Computed values

With PBEsol, we obtain for In4S4TeSe [Imm2] a unit cell volume of 616.1 Å³, a number of atoms in the cell of 20 and a volume per atom of 30.80 Å³.

Calculations on rutile zinc difluoride with rSCAN yield a unit cell volume (Z = 2) of 69.05 Å³.

With r2SCAN, we obtain for spinel CdRh2O4 a unit cell volume (56 atoms) of 680.4 Å³ and a volume per atom of 12.15 Å³.

With vdW-DF-cx, we obtain for magnesium telluride [Fm-3m, No. 225] a unit cell volume (8 atoms) of 212.9 Å³.

Calculations on the copper manganese rhodium oxide CuMnRhO4 [Imma, No. 74] with r2SCAN+rVV10 yield a unit cell volume of 290.4 Å³ and a number of atoms in the cell of 28.

With r2SCAN, we obtain for the Ca-La-Au-Ga compound CaLaAuGa [P4/nmm, No. 129] a unit cell volume of 203.7 Å³ and a number of formula units Z of 2.

Calculations on Ga3BP3Sb [Amm2, No. 38] with r2SCAN yield a unit cell volume of 315.8 Å³ and a number of formula units Z of 2.

Calculations on the La-Au-Ga compound LaAu4Ga3 [P4/mmm, No. 123] with PET-OMAD-S (machine-learned potential) yield a unit cell volume of 156.7 Å³ and a number of formula units Z of 1.

With r2SCAN, we obtain for Ta6Mo3Ir [P21/m] a unit cell volume (Z = 2) of 334.8 Å³ and a volume per atom of 16.74 Å³.

With r2SCAN+U, we obtain for the copper magnesium vanadium oxide Cu4Mg2V6O21 [P1, No. 1] a unit cell volume (66 atoms) of 881.8 Å³.

Calculations on MoNb3C2N2 [P3m1, No. 156] with BEEF-vdW yield a unit cell volume (Z = 1) of 88.16 Å³ and a volume per atom of 11.02 Å³.

With SOGGA11, we obtain for ordered CoSi0.5Ge1.5 [Pn-3m, No. 224] a unit cell volume of 179.1 Å³ and a number of atoms in the cell of 12.

Calculations on germanium(IV) nitride [I-43d, No. 220] with PET-OMat-S+D3(BJ) (machine-learned potential) yield a unit cell volume (Z = 4) of 319.9 Å³.

With PBEsol, we obtain for the Ba-Mg-Au-Ga compound BaMgAu2Ga [I-4m2, No. 119] a unit cell volume (Z = 2) of 232.9 Å³.

With PBEsol, we obtain for the Nb-Pd-Zn compound NbPd3Zn2 [P4/mmm, No. 123] a unit cell volume of 86.22 Å³ and a number of formula units Z of 1.

With r2SCAN+rVV10, we obtain for NaHTe [P2_1/m, No. 11] a unit cell volume (6 atoms) of 140.3 Å³.

Calculations on tantala [Cmmm, No. 65] with PBE yield a unit cell volume of 196.4 Å³ and a number of formula units Z of 2.

Calculations on the tungsten carbide WC2 [P6_222, No. 180] with PBEsol yield a unit cell volume (9 atoms) of 78.39 Å³ and a volume per atom of 8.710 Å³.

Calculations on the Ta-W compound TaW2 [I4/mmm, No. 139] with PBEsol yield a unit cell volume of 97.36 Å³ and a number of atoms in the cell of 6.

Calculations on rock-salt indium monoselenide [Fm-3m, No. 225] with r2SCAN+rVV10 yield a unit cell volume of 198.1 Å³ and a number of atoms in the cell of 8.

With r2SCAN, we obtain for the iridium aluminum germanide Ir2Al8Ge [C2/m, No. 12] a unit cell volume of 341.7 Å³, a number of atoms in the cell of 22 and a volume per atom of 15.53 Å³.

Calculations on Cd4Hg2SSe5 [P3m1, No. 156] with Stillinger-Weber (force field) yield a unit cell volume of 328.0 Å³ and a number of formula units Z of 1.

With r2SCAN+rVV10, we obtain for the copper beryllium chloride CuBe2Cl6 [C2/c, No. 15] a unit cell volume (36 atoms) of 783.4 Å³.

With r2SCAN, we obtain for the Ti-Cu-Zn compound Ti4CuZn [P4/mmm, No. 123] a unit cell volume of 93.82 Å³ and a number of formula units Z of 1.